Calculated properties

## Al3 I1 Na4 O12 Si3 (P-43n)
r2SCAN meta-GGA results
convex hull distance ΔE_hull: 0.0 meV/atom
cohesive energy: 5.68 eV atom⁻¹
ρ_calc: 2.62 g/cm3
SOC-corrected formation energy: -2.873 eV atom⁻¹

## Au6 Cu1 Pd2 (C2/m)
r2SCAN meta-GGA results
mean Bader effective charge Q_B of Pd: 0.06 e
mean Bader effective charge Q_B of Cu: 0.44 e
mean Bader effective charge Q_B of Au: -0.09 e

## wurtzite-stannite Cu2ZnSnS4, p-type carriers
r2SCAN + SOC results
remark: The undoped crystal's own electrons and holes change the coefficient by 10 μV/K or more up to 10¹⁹ per cm³ at 600 K and up to 10²⁰ at 900 K, and the second set's often at heavier doping and lower temperature too. Those values, of which some even have their sign reversed, hang on the gap, and on giving electrons and holes the same relaxation time. r2SCAN usually makes a gap too narrow. HSE06 gives these bands a gap of 1.22 eV
thermopower at 600 K for a doping level of 1e+18 cm⁻³: 20 μV/K
thermopower at 600 K for a doping level of 1e+19 cm⁻³: 424 μV/K
thermopower at 600 K for a doping level of 1e+20 cm⁻³: 259 μV/K
thermopower at 600 K for a doping level of 1e+21 cm⁻³: 121 μV/K

## Ca2 Ir1 Pt1 Zn1 (Imm2)
r2SCAN meta-GGA results
magnitude of the Zn quadrupole coupling constant: 29.6 MHz
position of the highest-frequency peak in the zinc NQR spectrum: 8.39 MHz

## Cs2 F12 Mg3 Np1 (R-3m)
HSE06 hybrid DFT results
theoretical E_g: 4.2 eV

## B6 F2 O11 Sr3 (P21), Cl_O defect, site 2a at 0.05 0.48 0.45, in the growth that favours it most
r2SCAN with HSE06 band edges results
E_f(q = +1, E_F = E_VBM): -0.05 eV
E_f(q = 0, E_F = E_VBM): 5.15 eV
E_f(q = -1, E_F = E_VBM): 9.44 eV

## Ba1 K2 O8 S2 (R-3m)
r2SCAN meta-GGA results
closest S–O contact distance: 1.48 angstrom
closest Ba–O contact distance: 2.75 angstrom
closest K–O contact distance: 2.87 angstrom

## CsK2AgS2 (Pnnm)
r2SCAN+rVV10 results
electron effective mass m_e* along the a direction: 0.42 m₀
electron effective mass along b: 0.61 m₀
m_e*[001]: 0.86 m₀

## Ti2InN MAX phase
r2SCAN meta-GGA results
shear modulus of elasticity: 97 GPa
E-modulus: 239 GPa

## Bi1 I6 Tl1 V1 (P312)
r2SCAN+U+rVV10 shifted to the HSE06 gap results
RI (long-wavelength limit): 2.36
high-frequency dielectric constant: 5.55
refractive index at 589 nm: 2.55
birefringence in the long-wavelength limit: 0.054
Δn(589 nm): 0.071
constringence: 8.0

## As1 Ga2 In1 N2 (Imm2), -0.75% biaxial strain in the (001) plane
MS-PBEl results
volume: 16 A^3/atom

## ScPt2Ga (I-4m2)
r2SCAN meta-GGA results
theoretical E_g: 0.0 eV

## Ag1 Cu2 F5 (Cmcm)
r2SCAN and HSE06 results
high-frequency dielectric constant: 2.63
refraction index: 1.62
optical birefringence: 0.105
sub-bandgap reflectance: 0.056
α_e: 8.57 Å³ per formula unit
max. polar LO freq.: 599 1/cm

## Al2 La2 Mg1 (P4/mbm)
r2SCAN meta-GGA results
La local moment: 0.11 μB
Mg local moment: 0.04 μB

## Ag1 F6 Ir1 Zn1 (P-31c), at 300 K
r2SCAN meta-GGA results
median group speed of heat-carrying modes in the direction of best heat conduction: 1.3 km s⁻¹
median lifetime of the phonons responsible for heat conduction along the easiest heat-flow direction: 4.7 ps

## Zn3BeS4 (P-43m)
r2SCAN meta-GGA results
NLO coefficient d_powder: 5.88 pm/V
max. d_SHG (all polarizations parallel): 8.04 pm/V
refraction index: 2.306
Miller δ: 0.073 pm/V

## MnAu14Sb (Amm2)
r2SCAN meta-GGA results
density of states at the Fermi level: 0.29 per eV per atom

## Pd2 Te1 (I4/mmm)
r2SCAN meta-GGA results
Re(ε) at 633 nm: -2.3
imaginary part of the dielectric function at 633 nm: 22

## Au5 Bi1 Si2 Sr1 (P4/mmm)
r2SCAN meta-GGA results
volume: 24 A^3/atom

## In1 Mg3 Pt2 (Fd-3m)
r2SCAN meta-GGA results
Pt 5d contribution to N(E_F) in states per eV per Pt atom: 0.24
In 5s contribution to N(E_F) in states per eV per In atom: 0.076
In 5p contribution to N(E_F) in states per eV per In atom: 0.86

## Cd2 Ge1 N4 Si1 (I-42m)
PET-OMat-S (machine-learned potential) results
volume: 13 A^3/atom

## RhPt5Zn4 (P4/mmm)
r2SCAN meta-GGA results
Rh-projected spin moment magnitude from a calculation with spin-orbit coupling: 1.04 μB
net spin magnetisation including spin-orbit coupling: 1.49 μB per formula unit

## La2 Mo1 O6 (P21/c)
r2SCAN meta-GGA results
elastic stiffness C46: 4.4 GPa

## CmZn3As3 (R-3)
r2SCAN meta-GGA results
average QTAIM atomic volume of Cm: 20.6 Å³
Bader volume averaged over Zn sites: 14.9 Å³
Bader volume averaged over As sites: 28.8 Å³

## Cd1 S1 (P63mc), Cl_S defect, site 2b at 1/3 2/3 0.44, in the growth that favours it most
r2SCAN+rVV10 with HSE06 band edges results
defect formation energy at mid-gap: -0.17 eV

## Ag2NiNpO6 (R-3)
r2SCAN+U results
Ni-projected spin moment magnitude from a calculation with spin-orbit coupling: 1.59 μB
Np-projected spin moment magnitude from a calculation with spin-orbit coupling: 0.20 μB
net spin magnetisation including spin-orbit coupling: 1.05 μB per formula unit

## Ce1 N2 Sm1 (R-3m)
r2SCAN meta-GGA results
cerium 5d occupation number per atom: 1.6
barycentre of the filled part of the Ce 5d band referenced to the Fermi energy: -2.97 eV
cerium 4f occupation number per atom: 1.0
barycentre of the filled part of the Ce 4f band referenced to the Fermi energy: -1.11 eV
samarium 5d occupation number per atom: 1.5
barycentre of the filled part of the Sm 5d band referenced to the Fermi energy: -2.76 eV

## In7GaP8 (F-43m)
r2SCAN meta-GGA results
single-axis r.m.s. amplitude of vibration of P at 0 K: 4.9 pm
single-axis r.m.s. amplitude of vibration of P at 300 K: 9.1 pm
single-axis r.m.s. amplitude of vibration of Ga at 0 K: 4.4 pm
single-axis r.m.s. amplitude of vibration of Ga at 300 K: 9.3 pm
single-axis r.m.s. amplitude of vibration of In at 0 K: 4.0 pm
single-axis r.m.s. amplitude of vibration of In at 300 K: 9.8 pm

## Au1 La1 Se2 (Pbcm)
HSE06 hybrid DFT results
theoretical direct band gap: 1.97 eV
theoretical band gap with SOC: 1.77 eV
theoretical direct gap E_g,dir with spin-orbit coupling included: 1.93 eV

## V3WCr4 (P4/mmm)
r2SCAN meta-GGA results
volume: 13 A^3/atom

## Ca1 Ge1 Pd3 (P4mm)
r2SCAN meta-GGA results
formation enthalpy: -0.7 eV atom⁻¹

## Ca2 La1 Nb1 O6 (R3), at 300 K
r2SCAN meta-GGA results
κ_lat: 3.3 W/m·K
lattice thermal conductivity κ_pure of isotopically pure material: 3.3 W/m·K
phonon thermal conductivity for a grain size of 100 nm: 2.2 W/m·K
lattice heat diffusivity: 1.4 mm²/s
isochoric heat capacity per unit volume: 2.33 MJ/(m³ K)
heat-capacity-weighted anharmonic phonon linewidth as a percentage of frequency: 2.9